When ScRhPtSn (I-4m2) is calculated with r2SCAN, the cell volume V is 135.4 Å³ and the number of atoms in the cell is 8.
When SrMn<sub>2</sub>Sb<sub>2</sub> (P-3m1) is calculated with PET-OMat-S (machine-learned potential) (remark: not the ground state; doubtful: it relaxed to a cell whose proportions differ from the given one's by over 8%), the cell volume V is 144.4 Å³, the number of atoms in the cell is 5 and the volume per atom is 28.89 Å³.
We ran PBE on ScPtIn (Pnma) and found that its cell volume V is 241.6 Å³ and its number of formula units Z is 4.
We ran SevenNet-0 (machine-learned potential) on BaRuGa6 (P4/mmm) and found that its cell volume V (Z = 1) is 165.4 Å³ and its volume per atom is 20.68 Å³.
When Ta<sub>2</sub>Nb<sub>3</sub>VC<sub>3</sub> (P3m1) is calculated with HSE06, the cell volume V (Z = 1) is 119.8 Å³ and the volume per atom is 13.31 Å³.
When AlGaCO (R3m) is calculated with MACE-MPA-0 (machine-learned potential), the cell volume V (hexagonal axes) is 147.6 Å³, the number of atoms in the cell is 12 and the volume per atom is 12.30 Å³.
We ran N12 on SrAg2Zn (R-3m) and found that its cell volume V (hexagonal axes, 12 atoms) is 285.9 Å³ and its volume per atom is 23.82 Å³.
We ran r2SCAN+rVV10 on LiGe2Br5 (Imm2) and found that its cell volume V (16 atoms) is 443.7 Å³.
When CoIr<sub>2</sub> (P6<sub>3</sub>mc) is calculated with r2SCAN, the cell volume V is 79.80 Å³ and the number of atoms in the cell is 6.
When Au2CuZn (P4/mmm) is calculated with r2SCAN, the cell volume V is 60.27 Å³ and the number of atoms in the cell is 4.
When NiAl4 (I4/mmm) is calculated with SOGGA, the cell volume V (Z = 2) is 143.6 Å³ and the volume per atom is 14.36 Å³.
When TaNbCo<sub>2</sub>Si<sub>2</sub> (P-4m2) is calculated with r2SCAN+rVV10, the cell volume V is 87.52 Å³ and the number of formula units Z is 1.
We ran HSE06 on CsKCa2Bi2 (P4mm) and found that its cell volume V (6 atoms) is 262.2 Å³ and its volume per atom is 43.69 Å³.
When SrMo<sub>2</sub>N<sub>3</sub> (Cmmm) is calculated with r2SCAN+rVV10, the cell volume V (12 atoms) is 163.8 Å³.
We ran SevenNet-l3i5 (machine-learned potential) on RuCoPtNi (Pmmm) and found that its cell volume V is 51.18 Å³ and its number of atoms in the cell is 4.
When Ba3Ti2O7 (C2) is calculated with r2SCAN, the cell volume V (Z = 2) is 424.3 Å³ and the volume per atom is 17.68 Å³.